| Crystal | Space group | Case | Method | Remark | ΔE_sub [eV] |
|---|---|---|---|---|---|
| rhombohedral aluminum carbide | - | vanadium on the aluminum site (4-fold site), 1 of 36 replaced | DFT (r2SCAN) | - | 1.3 |
| As2Te3 | P-1 | P substituting for As (3-fold site), 1 in 20 | PET-OMat-S+D3(BJ) (machine-learned potential) | - | 0.4 |
| CsRb3K2As2 | #156 | strontium on the cesium site (Sr_Cs), 1 of 4 replaced | DFT (r2SCAN) | - | -0.2 |
| PbSn4Te5 | C2/m | Ag substituting for Sn (site 2 of 2), 1 in 12 | DFT-PBEsol | doubtful | 0.7 |
| MgPtAl5 | #123 | zinc on the aluminum site (Zn_Al) (11-fold site), 1 of 20 replaced | DFT (r2SCAN) | doubtful | 0.2 |
| α-triphosphorus pentanitride | #15 | silicon on the nitrogen site (Si_N) (site 3 of 3), 1 of 30 replaced | hybrid DFT (HSE06) | doubtful: two programs disagree under PBEsol | 5.5 |
| tetragonal lead titanate | - | carbon on the oxygen site (C_O) (1-fold site), 1 of 18 replaced | hybrid DFT (HSE06) | - | 8.0 |
| CaAuAs | #157 | germanium on the arsenic site (Ge_As) (next to 3 Au and 6 Ca), 1 of 9 replaced | DFT (r2SCAN) | - | 0.9 |
| ZrNbO4F | #17 | nitrogen on the oxygen site (N_O) (next to 1 Nb), 1 of 16 replaced | optPBE-vdW | doubtful: it includes the strain energy of another functional's geometry | 5.3 |
| Cu3AsS4 | #31 | antimony on the sulfur site (Sb_S) (site 2 of 3), 1 of 16 replaced | hybrid DFT (HSE06) | - | 2.1 |
| auricupride (AuCu3) | - | iron on the copper site (Fe_Cu), 1 of 24 replaced | r2SCAN+rVV10 | doubtful: it includes the strain energy of another functional's geometry | 0.6 |
| Nb2Se3Te | #187 | chlorine on the tellurium site (Cl_Te), 1 of 6 replaced | PET-OMat-S (machine-learned potential) | doubtful: it includes the strain energy of another functional's geometry | -1.6 |
| NaC2O2 | #14 | calcium on the sodium site (Ca_Na), 1 of 8 replaced | vdW-DF-cx | doubtful: it includes the strain energy of another functional's geometry | -1.0 |
| Bi2Sb2Se3Te3 | - | iodine on the selenium site (I_Se) (3-fold site) in a sheet, 1 of 6 replaced | DFT-PBEsol | - | 0.0 |
| Ti3ZnN | Cmcm | C substituting for N, 1 in 6 | hybrid DFT (HSE06) | - | 1.9 |
| Sn2Ge3 | #12 | indium on the germanium site (In_Ge) (site 2 of 3), 1 of 18 replaced | DFT-PBEsol | - | 0.1 |
| HfNb2Mo | #216 | tantalum on the hafnium site (Ta_Hf), 1 of 8 replaced | DFT-PBEsol | - | -0.4 |
| TlSn2Br5 | Fmmm | In substituting for Sn, 1 in 8 | DFT (r2SCAN) | - | 0.4 |
| PdAsS | #198 | bromine on the sulfur site (Br_S), 1 of 8 replaced | mBEEF | doubtful: it includes the strain energy of another functional's geometry | 0.8 |
| Nb5Si3 (pentaniobium trisilicide) | #69 | strontium on the niobium site (Sr_Nb) (site 1 of 3), 1 of 20 replaced | DFT-PBEsol | - | 4.9 |
| LaRu2Ga3 | #191 | germanium on the gallium site (Ge_Ga), 1 of 18 replaced | DFT (r2SCAN) | - | 0.2 |
| PdCo3SiGe3 | Cm | In substituting for Pd, 1 in 4 | hybrid DFT (HSE06) | doubtful: it includes the strain energy of another functional's geometry | 2.2 |
| Si3Ge2Sn | #8 | bismuth on the tin site (Bi_Sn) (next to 4 Ge), 1 of 6 replaced | hybrid DFT (HSE06) | doubtful: it includes the strain energy of another functional's geometry | 1.2 |
| ZnCN2 (zinc cyanamide) | #5 | germanium on the nitrogen site (Ge_N), 1 of 16 replaced | DFT-PBEsol | - | 4.0 |
| Y3Ag3Al8 | #12 | silicon on the aluminum site (Si_Al) (5-fold site), 1 of 16 replaced | hybrid DFT (HSE06) | - | 0.3 |
| HgZn5S6 | #156 | chlorine on the sulfur site (Cl_S) (site 5 of 6), 1 of 24 replaced | MACE-MPA-0 (machine-learned potential) | - | 0.0 |
| Y7Ga3N2 | #10 | aluminum on the gallium site (Al_Ga) (16-fold site), 1 of 6 replaced | PET-MAD-S 1.6 (machine-learned potential) | - | 0.1 |
| PdCoO2 delafossite | - | hafnium on the palladium site (Hf_Pd), 1 of 7 replaced | DFT (r2SCAN) | doubtful | -3.8 |
| Pd6Cu2Ge | C2/m | Ga substituting for Ge, 1 in 4 | DFT-PBEsol | - | -0.3 |
| CuSbSnS4 | #74 | titanium on the tin site (Ti_Sn), 1 of 4 replaced | DFT-PBEsol | - | -2.9 |
| In3Ga3P2As4 | #156 | mercury on the indium site (Hg_In) (next to 4 P), 1 of 9 replaced | PET-OMat-S (machine-learned potential) | - | 1.2 |
| AgIBr2 | #12 | cadmium on the silver site (Cd_Ag), 1 of 8 replaced | hybrid DFT (HSE06) | - | -0.3 |